Simulation summary

When Nb$_2$Ni (P6$_3$/mmc) is calculated with HSE06, the lowest optical phonon at the zone centre (negative if imaginary) is 84.22 cm⁻¹.

We ran PET-OMat-S (machine-learned potential) on GaTi$_3$Zn$_2$ (P4/mmm) (+0.75% biaxial strain in the (001) plane) and found that its lowest optical phonon at the zone centre (negative if imaginary) is 102.6 cm⁻¹.

When Ti4NiGaC2 (P-6m2) is calculated with MACE-MPA-0 (machine-learned potential), the lowest optical phonon at the zone centre (negative if imaginary) is 66.68 cm⁻¹.

When F$_8$Li$_5$Lu (I$\bar{4}$m2) is calculated with r2SCAN, the lowest optical phonon at the zone centre (negative if imaginary) is 71.80 cm⁻¹.

When Co$_6$LuScTi$_4$ (I4/mmm) is calculated with PBEsol, the lowest optical phonon at the zone centre (negative if imaginary) is 80.64 cm⁻¹.

We ran HSE06 on HfNbSn (I4/mmm) and found that its lowest optical phonon at the zone centre (negative if imaginary) is 71.36 cm⁻¹.

We ran HSE06 on AlCoPt$_4$Ru$_2$ (P4/mmm) (remark: not the ground state; doubtful) and found that its lowest optical phonon at the zone centre (negative if imaginary) is 74.73 cm⁻¹.

When In2Al4P3As3 (P3m1) (+1% biaxial strain in the (0001) plane) is calculated with PBEsol, the lowest optical phonon at the zone centre (negative if imaginary) is 35.40 cm⁻¹.

When CGe$_3$Sn$_2$V$_2$ (Pmm2) is calculated with PBEsol, the lowest optical phonon at the zone centre (negative if imaginary) is -122.5 cm⁻¹.

When Ca$_3$GaZn$_2$ (P4/mmm) is calculated with HSE06, the lowest optical phonon at the zone centre (negative if imaginary) is 80.29 cm⁻¹.

We ran PBEsol on Br$_4$HfI$_2$Rb$_2$ (C2/m) and found that its lowest optical phonon at the zone centre (negative if imaginary) is 18.79 cm⁻¹.

We ran r²SCAN+D3(BJ) on Se$_6$SnTaTi (P3m1) and found that its lowest optical phonon at the zone centre (negative if imaginary) is 19.40 cm⁻¹.

When Hg$_4$SeTe$_3$ (I$\bar{4}$2m) is calculated with PET-OMAD-S (machine-learned potential), the lowest optical phonon at the zone centre (negative if imaginary) is 13.67 cm⁻¹.

When Cd$_6$HfO$_8$ (Fm$\bar{3}$m) is calculated with r2SCAN, the lowest optical phonon at the zone centre (negative if imaginary) is 56.27 cm⁻¹.

We ran PET-OMat-S (machine-learned potential) on HfMoSn2S8 (C2/m) (-0.75% biaxial strain in the (010) plane) and found that its lowest optical phonon at the zone centre (negative if imaginary) is -25.15 cm⁻¹.

When AgKO$_2$ (Pmmm) is calculated with HSE06, the lowest optical phonon at the zone centre (negative if imaginary) is 80.91 cm⁻¹.

We ran HSE06+D3(BJ) on B$_4$CCl$_6$O (R3m) (at 3 GPa) and found that its lowest optical phonon at the zone centre (negative if imaginary) is 40.77 cm⁻¹.

We ran HSE06+D3 on F (Fmmm) (at 2 GPa) and found that its lowest optical phonon at the zone centre (negative if imaginary) is -60.67 cm⁻¹.

When AlB$_2$Ga$_2$N$_5$ (R3m) is calculated with PET-OMAD-S (machine-learned potential), the lowest optical phonon at the zone centre (negative if imaginary) is 97.22 cm⁻¹.

When C$_4$HfTa$_3$ (Pmmm) is calculated with PBEsol, the lowest optical phonon at the zone centre (negative if imaginary) is 93.76 cm⁻¹, the electron-phonon coupling constant λ is 0.674 and the electrons' mean free path at 300 K is 5.183 nm.

When Hf2S (P63/mmc) (-1.5% biaxial strain in the (0001) plane) is calculated with PBEsol, the lowest optical phonon at the zone centre (negative if imaginary) is 73.58 cm⁻¹.

When omega-Nb (P6/mmm) (-1.5% uniaxial strain along [1-100]) is calculated with HSEsol, the lowest optical phonon at the zone centre (negative if imaginary) is -173.5 cm⁻¹.

We ran HSE06 on PdTe2 (P-3m1) (+1% uniaxial strain along [11-20]) and found that its lowest optical phonon at the zone centre (negative if imaginary) is 58.89 cm⁻¹.

When Ca$_2$MgO$_3$ (P$\bar{3}$m1) is calculated with SevenNet-0 (machine-learned potential), the lowest optical phonon at the zone centre (negative if imaginary) is 150.1 cm⁻¹.